## a-GeSiSbTe (atomic ratio Ge:Si:Sb:Te = 21:6:28:45)
r²SCAN+rVV10 results
remark: a learned potential made the glass
harmonic lattice specific heat C_V at 100 K: 0.178 J/(g K)
harmonic lattice specific heat C_V at 150 K: 0.202 J/(g K)
harmonic lattice specific heat C_V at 200 K: 0.213 J/(g K)
harmonic lattice specific heat C_V at 250 K: 0.218 J/(g K)
harmonic lattice specific heat C_V at room temperature: 0.222 J/(g K)
harmonic lattice specific heat C_V at 400 K: 0.225 J/(g K)

## Bi25O40V in C2
r2SCAN results
average QTAIM atomic volume of Bi: 20.2 Å^3
average QTAIM atomic volume of V: 7.3 Å^3
average QTAIM atomic volume of O: 14.5 Å^3